Computed values

1. titanium (P6/mmm, hexagonal): PBE unit-cell volume (3 atoms) 51.45 Å³
2. tungsten: LDA conventional cell volume 30.94 Å³, number of atoms in the cell 2
3. AlPt₂Nb (Fm3̄m, cubic): PBEsol conventional cell volume 251.9 Å³, number of formula units Z 4
4. Sn₂FeHoDy (C2/m, monoclinic): PBE volume of the unit cell 475.8 Å³, number of atoms in the cell 20
5. Ba3SrPd (Pm-3m): r2SCAN unit cell volume (Z = 1) 262.4 Å³
6. Mg₄ClF₇ (Pm, monoclinic): HSE06 volume of the conventional unit cell (12 atoms) 174.3 Å³
7. NiIr₂Sc₃ (P4/mmm, tetragonal): r2SCAN cell volume V (6 atoms) 98.18 Å³
8. Ge₂C (P3m1, trigonal): r2SCAN unit-cell volume 90.88 Å³, number of atoms in the cell 6, volume per atom 15.15 Å³
9. OsBr₂F₂ (Cmmm, orthorhombic): r2SCAN+rVV10 cell volume (10 atoms) 196.2 Å³
10. TaZrSi (I4/mmm, tetragonal): PET-MAD-S 1.6 (machine-learned potential) conventional cell volume 217.9 Å³, number of atoms in the cell 12
11. indium phosphide: PET-OMat-S+D3(BJ) (machine-learned potential) unit cell volume 204.6 Å³, number of formula units Z 4
12. TaNbCo6 (Fm-3m): vdW-DF-cx conventional cell volume 370.7 Å³, number of atoms in the cell 32
13. Ta8Ag3Au (P1): EAM (force field) (remark: doubtful: it relaxed to a cell whose proportions differ from the given one's by over 8%) cell volume 219.5 Å³, number of formula units Z 1
14. Cd₅STe₄ (I4̄m2, tetragonal): MACE-MPA-0 (machine-learned potential) unit cell volume 687.6 Å³, number of formula units Z 2, volume per atom 34.38 Å³
15. Sc3TaO7 (C2221): PBEsol cell volume 508.6 Å³, number of atoms in the cell 44
16. MgSc2Hf (R-3m): r2SCAN conventional cell volume (hexagonal axes, 12 atoms) 284.4 Å³
17. MoWNbTa (F4̄3m, cubic): LDA cell volume V 256.6 Å³, number of atoms in the cell 16
18. Al₂Ta (P6/mmm, hexagonal): LDA volume of the conventional unit cell 46.70 Å³, number of formula units Z 1
19. AlGaHf₂ (C2/m, monoclinic): r2SCAN unit cell volume (32 atoms) 602.9 Å³, volume per atom 18.84 Å³
20. AlSc (Cmcm, orthorhombic): r2SCAN volume of the unit cell (Z = 4) 161.0 Å³
21. Pt₃VS₈ (C2/m, monoclinic): r2SCAN+rVV10 unit cell volume 441.1 Å³, number of formula units Z 2
22. C₄N₄Se (Cmcm, orthorhombic): r2SCAN+rVV10 unit-cell volume (36 atoms) 640.4 Å³, volume per atom 17.79 Å³
23. Al₅Ga₂Ru₆Li₄ (I4/mmm, tetragonal): r2SCAN+rVV10 cell volume V (Z = 2) 496.7 Å³, volume per atom 14.61 Å³
24. Li2O (Fm-3m): OFR2 cell volume 95.04 Å³, number of atoms in the cell 12
25. NH4PBr4 (P21): r2SCAN+D4 conventional cell volume (Z = 2) 422.4 Å³
26. C₈H₁₈As₂O₄ (C2/m, monoclinic): rVV10 unit cell volume 670.9 Å³, number of atoms in the cell 64
27. B3 zinc oxide: rev-vdW-DF2 cell volume V (Z = 4) 96.97 Å³, volume per atom 12.12 Å³
28. Pt2Si (P-62m): r2SCAN cell volume V (Z = 3) 131.1 Å³
29. nickel tungstate (P4̄2₁m, tetragonal): r2SCAN+U cell volume (Z = 2) 129.6 Å³
30. ZnCuZrSc (P4mm, tetragonal): r2SCAN cell volume V (4 atoms) 71.20 Å³
31. Mo₃TiN₄ (P2/m, monoclinic): BLYP unit cell volume 83.62 Å³, number of atoms in the cell 8
32. Ga₄BN₄As (R3m, rhombohedral): rev-vdW-DF2 cell volume V (hexagonal axes) 382.3 Å³, number of atoms in the cell 30